Calculated properties

Task: estimate the r2SCAN meta-GGA result for osmium-189 Mössbauer spectra of cubic UOs4P12 in Im-3.
Answer: Os Mössbauer isomer shift with respect to the ¹⁸⁹Ir source -0.04 mm/s

Task: estimate the r2SCAN meta-GGA result for osmium-189 Mössbauer spectra of cubic Eu4Os6O19 in I23.
Answer: Os Mössbauer isomer shift with respect to the ¹⁸⁹Ir source -0.04 mm/s

Task: estimate the r2SCAN+rVV10 result for osmium-189 Mössbauer spectra of tetragonal Rb2OsBr5Cl in I4mm.
Answer: Os Mössbauer isomer shift with respect to the ¹⁸⁹Ir source 1.00 mm/s

Q: What does r2SCAN meta-GGA give for osmium-189 Mössbauer spectra of orthorhombic ErOsB4 in Pbam?
A: The Os Mössbauer isomer shift with respect to the ¹⁸⁹Ir source is 0.12 mm/s.